When rhombohedral MnTcO3 in #161 (transition: Néel) is calculated with r2SCAN+U fit to orders, Monte Carlo, the T_N from exchange constants fitted to spin-configuration energies is 442 K.